Simulation summary

## a-Zn0.49Ge0.22Hf0.17Sn0.12O1.51
r²SCAN+rVV10 results
remark: a learned potential made the glass; this method failed its lab check; its conductivities tend to be low
Allen-Feldman thermal conductivity at 100 K: 0.418 W/(m·K)
Allen-Feldman thermal conductivity at 150 K: 0.553 W/(m·K)
Allen-Feldman thermal conductivity at 200 K: 0.646 W/(m·K)
Allen-Feldman thermal conductivity at 250 K: 0.710 W/(m·K)
Allen-Feldman thermal conductivity at 400 K: 0.812 W/(m·K)
Allen-Feldman thermal conductivity at 500 K: 0.842 W/(m·K)

## ScMnCu4Al2 in P4/mmm
r²SCAN results
absorption cross section per particle volume (C_abs/V) for a small sphere immersed in water, 400 to 700 nm: 19 μm²/μm³
absorption cross section per particle volume (C_abs/V) for a small sphere immersed in water, 700 to 1350 nm: 5.1 μm²/μm³

## amorphous Al70Hf23Nb7 oxide
r²SCAN+rVV10 results
remark: a learned potential made the glass; this method failed its lab check; its conductivities tend to be low
Allen-Feldman thermal conductivity at 600 K: 1.35 W/(m·K)

## LaScOTe2 in P4/nmm
r²SCAN results
volumetric mass density: 5.738 g/cm3
mean nearest-neighbor separation: 2.637 angstrom
a-axis lattice constant: 4.183 angstrom
length of lattice vector c: 15.05 angstrom
Te-site bond distance averaged over the first neighbor shell: 2.955 angstrom

## Co4Rh in I4/m
r²SCAN results
DOS at the Fermi level: 0.75 per eV per atom

## Tm7Ta8AuC16 in P-1
r²SCAN results
bulk modulus: 206 GPa

## Sn(BF4)I in C2/m
r²SCAN+rVV10 results
VB1–VB2 splitting: 0.29 eV

## AlAsO4 in P3121, F on O's site, site 6c at 0.11 0.7 0.28, in the growth that favours it most
r²SCAN with HSE06 band edges results
formation energy ΔEf with the Fermi level at the center of the bandgap: 1.71 eV

## Cu2ZnGeSe4 in I-4
PBEsol results
E_form: -0.34 eV per atom

## K3Sc3CrTe8 in R-3m
r²SCAN+rVV10 results
mean atomic volume: 32.8 A^3/atom

## PdCuSn in P4/nmm
PBEsol results
DOS within ~0.2 eV of EF: 0.427 states/eV per atom

## IrPd7 in Fm-3m, Co_{Ir} center, site fraction 1/4
r²SCAN results
spin polarization near EF: -26.85 %
net magnetic moment of the simulation cell (spin only): 14.86 μB
maximum local spin moment: 2.341 μB

## Ba2AlGe2 in C2/m
r²SCAN results
C46: 1.7 GPa

## CsTaB2O6 in Pmn21, Cs vacancy, in the growth that favours it most
r²SCAN with HSE06 band edges results
remark: further charges may be stable
formation energy ΔEf with the Fermi level at the center of the bandgap: 0.72 eV

## Sc4AlN3 in P63/mmc
r²SCAN results
mean atomic volume: 13.8 A^3/atom

## In3Sn2Bi in P21/m
r²SCAN results
hyperbolic bandwidth: 0.00 eV
mean interband ε″ (800–2500 nm): 72

## La2MgNi4Sn3 in P-4m2, 119Sn Mössbauer resonance
r²SCAN results
average isomer shift relative to CaSnO3 or SnO2: 1.66 mm/s

## HgZn3S2Te2 in P3m1
r²SCAN+SOC results
mean atomic volume: 25.4 A^3/atom

## CaAg2Ga2 in I4/mmm
r²SCAN results
CIELAB lightness L*: 86
CIE a*: -2
CIE 1976 b* coordinate: 9
C*ab: 9

## Ruddlesden–Popper Cs3Cd2Cl7
SevenNet-0 (machine-learned potential) results
frequency of the lowest Γ-point optical mode (negative values denote imaginary frequencies): 24.00 cm⁻¹

## CsRb2MnO4 in I-4
PBEsol+U results
net magnetization: 0.25 μB/atom

## marcasite LiO2 in Pnnm
r²SCAN results
distance between nearest oxygen atoms: 1.32 angstrom
shortest Li–O bond length: 2.04 angstrom

## post-aragonite CaCO3 in Pmmn
HSE06 results
volumetric mass density: 3.073 g/cm3
mean nearest-neighbor separation: 1.515 angstrom
a-axis lattice constant: 4.923 angstrom
unit cell dimension b: 5.102 angstrom
length of lattice vector c: 4.306 angstrom
mean distance between the calcium site and the 16 closest atoms: 2.811 angstrom
measured: CaCO3 (phase not stated): density 2700 kg/m³ (biological mineral)

## Mg2Ru2Ga in P4/mbm
r²SCAN results
average QTAIM charge of Mg: 1.56 e
average QTAIM charge of Ru: -1.50 e
average QTAIM charge of Ga: -0.12 e

## Ca2Rh3O8 in C2/m
r²SCAN results
maximum sphere-projected spin moment: 0.46 μB

## La2Cu2O2TeS in P4mm, Cu vacancy, in the growth that favours it most
r²SCAN with HSE06 band edges results
energy of formation for net charge 0 with the electron chemical potential at the VBM: 0.49 eV
energy of formation for net charge -1 with the electron chemical potential at the VBM: 0.52 eV

## Cs3Y2PuSe6 in C2/m
r²SCAN+rVV10 shifted to the HSE06 gap results
long-wavelength refractive index: 2.15
electronic part of the relative permittivity (εel): 4.62
n at 589 nm: 2.23
optical birefringence (λ → ∞): 0.088
double refraction for 589 nm light: 0.115
photon energy at which the direct absorption coefficient reaches 1 μm⁻¹: 2.85 eV

## Ca3Zn2Ge3 in Cmcm
r²SCAN results
shear elastic modulus: 42 GPa
tensile modulus: 101 GPa

## Y2Pd21Si6 in Fm-3m
r²SCAN results
unscreened Drude plasma energy: 2.90 eV
lowest volume plasmon energy Ep: 15.39 eV
−ε′/ε″ (633 nm): 0.27
absorptance averaged over the solar spectrum in the opaque limit: 42 %
VLT (10 nm film): 28 %
mean interband ε″ (800–2500 nm): 33

## CuV2O6 in P-1, +1% uniaxial strain along [001], other dimensions held
r²SCAN results
net magnetization: 0.11 μB/atom

## FePd2 in I4/mmm
r²SCAN results
mean atomic volume: 14.2 A^3/atom

## Ru2Ir in C2/m
r²SCAN results
DOS at the Fermi level: 0.77 per eV per atom